Ga2SeS (Cm), nanosheet, 2 layers by PET-OMat-S+D3(BJ) (machine-learned potential) -> cleavage energy Ecl 0.31 J m-2
WMoS4 (Pmma), sheet, 2 layers by PBE+D3(BJ) -> cleavage energy Ecl 0.56 J m-2